DFT results

MS-PBEl gives Al1 As1 P1 Tl1 (I4_1md) a density of states within about 0.2 eV of the Fermi level of 0.337 states/eV per atom.
DFT-r2SCAN predicts that ScZr2Zn3 intermetallic (P4/mmm) has an elastic constant (C11) of 133 GPa, an elastic constant (C12) of 83.1 GPa, an elastic constant (C13) of 90.4 GPa, an elastic constant (C33) of 128 GPa, an elastic constant (C44) of 74.1 GPa and an elastic constant (C66) of 71.7 GPa.
DFT-r2SCAN gives Y3Ir3Al (Cmcm) an interband ε2 (0.5 eV) of 63, an interband ε2 (0.75 eV) of 48, an interband ε2 (1 eV) of 36, an interband ε2 (1.25 eV) of 26, an interband ε2 (1.5 eV) of 23 and an interband ε2 (2 eV) of 16.
DFT-r2SCAN predicts that Co5IrPt6 intermetallic (Immm) has an electrons per atom (filled shells, Co 3d) of 7.6, a band centre from the Fermi level (filled shells, Co 3d) of -2.82 eV, an electrons per atom (filled shells, Ir 5d) of 8.0, a band centre from the Fermi level (filled shells, Ir 5d) of -3.22 eV, an electrons per atom (filled shells, Pt 5d) of 9.0 and a band centre from the Fermi level (filled shells, Pt 5d) of -3.84 eV.
DFT-HSE06 predicts that the (Sn(In)–Mg(Zn)) defect complex in indium gallium zinc oxide (InGaZnO4) (P2/m) (ordered mixed crystal) has a binding energy (positive if they attract) (Mg_Zn(0) + Sn_In(+1) → Mg_Zn–Sn_In(+1)) of 0.01 eV.
r2SCAN+D3(BJ)-ATM predicts that Al1 As3 In3 P1 (Cm) has a volume of 26.0 Å³ per atom.
HSE06 with spin–orbit coupling gives positive charge carriers (holes) in As1 Ir1 Sb1 (P2_1/c) a Seebeck coefficient at 600 K (doping 1e+18 per cm³) of 632 μV/K, a Seebeck coefficient at 600 K (doping 1e+19 per cm³) of 434 μV/K, a Seebeck coefficient at 600 K (doping 1e+20 per cm³) of 244 μV/K and a Seebeck coefficient at 600 K (doping 1e+21 per cm³) of 98 μV/K.
r2SCAN+rVV10 predicts that Bi1 K1 P2 Se6 (P2_1) has an isochoric specific heat at 298 K of 0.293 J/(g K).